Calculated properties

| crystal | space group | theory | signed inversion gap at the r2SCAN level (positive if normal, negative if inverted) [eV] |
|---|---|---|---|
| BaAgCdGaPo4 | I-4 | r²SCAN with spin-orbit coupling | -0.81 |